DFT results

According to PET-OMAD-S (machine-learned potential), Pd5Au2Te [I4/mmm, #139] has a volume of the conventional unit cell (16 atoms) of 255.7 Å³ and a volume per atom of 15.98 Å³.